Calculated properties

Y8Ru3Pt2 (Cmmm) | DFT (r2SCAN) | N_4d(E<sub>F</sub>) of Y in states/(eV·Y atom) 0.54 | N_4d(E<sub>F</sub>) of Ru in states/(eV·Ru atom) 0.22 | N_5d(E<sub>F</sub>) of Pt in states/(eV·Pt atom) 0.060
tetragonal Sr<sub>3</sub>In (P4/mmm) | DFT (r2SCAN) | N_4d(E<sub>F</sub>) of Sr in states/(eV·Sr atom) 0.58 | N_5s(E<sub>F</sub>) of In in states/(eV·In atom) 0.045 | N_5p(E<sub>F</sub>) of In in states/(eV·In atom) 0.61
Y6CoZn5 (Immm) | DFT (r2SCAN) | N_4d(E<sub>F</sub>) of Y in states/(eV·Y atom) 0.96 | N_3d(E<sub>F</sub>) of Co in states/(eV·Co atom) 0.20 | N_3d(E<sub>F</sub>) of Zn in states/(eV·Zn atom) 0.015
La6RuIr2Pt (R3) | DFT (r2SCAN) | N_5d(E<sub>F</sub>) of La in states/(eV·La atom) 0.43 | N_4f(E<sub>F</sub>) of La in states/(eV·La atom) 0.046 | N_4d(E<sub>F</sub>) of Ru in states/(eV·Ru atom) 0.20 | N_5d(E<sub>F</sub>) of Ir in states/(eV·Ir atom) 0.12 | N_5d(E<sub>F</sub>) of Pt in states/(eV·Pt atom) 0.071
tetragonal Y<sub>5</sub>Ru<sub>2</sub>Rh (I4/mcm) | DFT (r2SCAN) | N_4d(E<sub>F</sub>) of Y in states/(eV·Y atom) 0.50 | N_4d(E<sub>F</sub>) of Ru in states/(eV·Ru atom) 0.42 | N_4d(E<sub>F</sub>) of Rh in states/(eV·Rh atom) 0.15
Ba2RhSn (R3m) | r2SCAN+rVV10 | N_5d(E<sub>F</sub>) of Ba in states/(eV·Ba atom) 0.69 | N_4d(E<sub>F</sub>) of Rh in states/(eV·Rh atom) 0.94 | N_5s(E<sub>F</sub>) of Sn in states/(eV·Sn atom) 0.045 | N_5p(E<sub>F</sub>) of Sn in states/(eV·Sn atom) 0.88
tetragonal Ca<sub>2</sub>IrSn<sub>8</sub> (P4/mmm) | DFT (r2SCAN) | N_3d(E<sub>F</sub>) of Ca in states/(eV·Ca atom) 0.17 | N_5d(E<sub>F</sub>) of Ir in states/(eV·Ir atom) 0.22 | N_5s(E<sub>F</sub>) of Sn in states/(eV·Sn atom) 0.050 | N_5p(E<sub>F</sub>) of Sn in states/(eV·Sn atom) 0.20
cubic FeRhIrGa (F-43m) | DFT (r2SCAN) | N_3d(E<sub>F</sub>) of Fe in states/(eV·Fe atom) 0.90 | N_4d(E<sub>F</sub>) of Rh in states/(eV·Rh atom) 0.61 | N_5d(E<sub>F</sub>) of Ir in states/(eV·Ir atom) 0.28 | N_4s(E<sub>F</sub>) of Ga in states/(eV·Ga atom) 0.020 | N_4p(E<sub>F</sub>) of Ga in states/(eV·Ga atom) 0.16